Calculated properties

cubic BaY2O4 (Fd-3m) ((110) plane strained biaxially by +2.25%) was studied in r2SCAN (remark: without LO-TO splitting), where its maximum zone-center phonon frequency (no LO-TO splitting) equals 550 cm^-1.
tetragonal Ca4PbTe5 (I4/mmm) was studied in PBEsol (remark: without LO-TO splitting), where its maximum zone-center phonon frequency (no LO-TO splitting) equals 186 cm^-1.
tetragonal LaTi2Ir3 (P4/mmm) was studied in r2SCAN (remark: without LO-TO splitting), where its maximum zone-center phonon frequency (no LO-TO splitting) equals 327 cm^-1.
Within rVV10, C3BrN (P21/m) (at 1 GPa) (remark: without LO-TO splitting) is found to have a maximum zone-center phonon frequency (no LO-TO splitting) of 2232 cm^-1.
Cd5Se3Te2 (R3m) (-1.5% uniaxial strain along [0001]) was studied in MACE-MPA-0 (machine-learned potential) (remark: without LO-TO splitting), where its maximum zone-center phonon frequency (no LO-TO splitting) equals 182 cm^-1.
tetragonal PbGaAlSe4 (P4/nbm) (keeping the PbGaAlS4 lattice) was studied in PBEsol (remark: without LO-TO splitting), where its maximum zone-center phonon frequency (no LO-TO splitting) equals 403 cm^-1.
Within PBEsol, hexagonal LaCoZn (P-6m2) (keeping the LaIrZn lattice) (remark: without LO-TO splitting) is found to have a maximum zone-center phonon frequency (no LO-TO splitting) of 180 cm^-1.
Within r2SCAN+rVV10, Ag2S3 (Fdd2) (remark: has imaginary modes; without LO-TO splitting) is found to have a maximum zone-center phonon frequency (no LO-TO splitting) of 446 cm^-1.
Within HSE06, orthorhombic TaAu2 (Immm) (remark: without LO-TO splitting) is found to have a maximum zone-center phonon frequency (no LO-TO splitting) of 159 cm^-1.
cubic Zn2Ge3O8 (P4_332) was studied in r2SCAN (remark: without LO-TO splitting), where its maximum zone-center phonon frequency (no LO-TO splitting) equals 774 cm^-1.
Within r2SCAN, cubic Co2MnSe4 (Fd-3m) (remark: without LO-TO splitting) is found to have a maximum zone-center phonon frequency (no LO-TO splitting) of 284 cm^-1.
Within r2SCAN+rVV10, orthorhombic Mg4Se3S (Pmn2_1) (remark: without LO-TO splitting) is found to have a maximum zone-center phonon frequency (no LO-TO splitting) of 343 cm^-1.